{"formula": "S5Sb8SeTe6", "sg": "Pm", "xc": "PET-OMat-S+D3(BJ) (machine-learned potential)", "unit cell volume [Å³]": 559.4, "number of formula units Z": 1, "volume per atom [Å³]": 27.97}
{"formula": "MgO (magnesium monoxide)", "xc": "r2SCAN", "unit cell volume [Å³]": 74.32, "number of formula units Z": 4, "volume per atom [Å³]": 9.290}